DFT results

YbPtBi (space group #216)
functional: r²SCAN+rVV10
hull distance: 0.0 meV per atom
energy of cohesion: 4.59 eV per atom
density: 12.91 g/cm3
energy of formation including the spin-orbit interaction: -0.933 eV per atom

Li₂Cr(AsO₄)(CO₃) (space group #11)
functional: r²SCAN+U
hull distance: 43 meV per atom
density: 3.20 g/cm3

CsYNiCl₆ (space group #149)
functional: r²SCAN+U+rVV10
hull distance: 62 meV per atom
density: 2.85 g/cm3

Fr₄PoSe (space group #123)
functional: r²SCAN+rVV10
hull distance: 34 meV per atom
density: 5.69 g/cm3
energy of formation including the spin-orbit interaction: -1.094 eV per atom

gallium(II) oxide (space group #44)
functional: DFT-r2SCAN
hull distance: 37 meV per atom
energy of cohesion: 4.57 eV per atom
density: 4.65 g/cm3

Ca2MgCr2O8·2H2O (space group P-1)
functional: r²SCAN+U
hull distance: 47 meV per atom
density: 3.14 g/cm3

TlNi₂S₃ (space group #166)
functional: DFT-r2SCAN
hull distance: 0.0 meV per atom
energy of cohesion: 3.86 eV per atom
density: 5.92 g/cm3
energy of formation including the spin-orbit interaction: -0.466 eV per atom

CaScIO6 (space group P-31c)
functional: DFT-r2SCAN
hull distance: 0.0 meV per atom
energy of cohesion: 4.79 eV per atom
density: 4.27 g/cm3
energy of formation including the spin-orbit interaction: -2.071 eV per atom

C₁₁H₄F₃NS (space group #2)
functional: r²SCAN+rVV10
hull distance: 290 meV per atom
energy of cohesion: 5.50 eV per atom
density: 1.79 g/cm3

C₂₂H₃₂N₆O₆ (space group #2)
functional: r²SCAN+rVV10
hull distance: 169 meV per atom
energy of cohesion: 4.67 eV per atom
density: 1.46 g/cm3

MnFe₃V₂(PO₄)₆ (space group #1)
functional: r²SCAN+U
hull distance: 54 meV per atom
density: 3.48 g/cm3

K₂LiCaBr₅ (space group #36)
functional: r²SCAN+rVV10
hull distance: 5 meV per atom
energy of cohesion: 3.50 eV per atom
density: 3.22 g/cm3

Na₂AgCrCl₆ (space group #14)
functional: r²SCAN+U
hull distance: 9 meV per atom
density: 3.17 g/cm3

Ba₃Ga₂N₄ (space group #15)
functional: DFT-r2SCAN
hull distance: 65 meV per atom
energy of cohesion: 4.09 eV per atom
density: 6.24 g/cm3
experiment: Ba3Ga2N4 (orthorhombic, Pnna): density 6.148 g/cm³ (calculated from X-ray cell)

C₈H₁₂O₂ (space group #2)
functional: r²SCAN+rVV10
hull distance: 105 meV per atom
energy of cohesion: 4.64 eV per atom
density: 1.34 g/cm3

Rb6SeBr2Cl2 (space group C2/m)
functional: r²SCAN+rVV10
hull distance: 69 meV per atom
energy of cohesion: 3.03 eV per atom
density: 2.90 g/cm3

C₂₄H₁₆FeN₁₀Se₂ (space group #2)
functional: r²SCAN+rVV10
hull distance: 263 meV per atom
energy of cohesion: 5.22 eV per atom
density: 1.93 g/cm3

Tutton salt K₂Cu(SO₄)₂·6H₂O
functional: DFT-r2SCAN
hull distance: 0.0 meV per atom
energy of cohesion: 3.88 eV per atom
density: 2.27 g/cm3
experiment: density 2.22 g/cm³ (cyanochroite, single crystal)

Cs₈I₃Br₅ (space group #166)
functional: r²SCAN+rVV10
hull distance: 47 meV per atom
energy of cohesion: 3.04 eV per atom
density: 3.79 g/cm3
energy of formation including the spin-orbit interaction: -1.910 eV per atom

monoclinic FeC₂O₄·2H₂O
functional: r²SCAN+U+rVV10
hull distance: 40 meV per atom
density: 2.52 g/cm3

SrHgSiS₄ (space group #40)
functional: r²SCAN+rVV10
hull distance: 0.0 meV per atom
energy of cohesion: 4.00 eV per atom
density: 4.43 g/cm3
energy of formation including the spin-orbit interaction: -1.169 eV per atom

NaLaHgF₆ (space group #143)
functional: DFT-r2SCAN
hull distance: 0.0 meV per atom
energy of cohesion: 4.39 eV per atom
density: 6.53 g/cm3
energy of formation including the spin-orbit interaction: -3.190 eV per atom

MgNiO3 (space group R-3)
functional: r²SCAN+U
hull distance: 78 meV per atom
density: 4.68 g/cm3

BaZn2Si2O7 (space group Cmcm)
functional: DFT-r2SCAN
hull distance: 0.0 meV per atom
energy of cohesion: 5.53 eV per atom
density: 4.31 g/cm3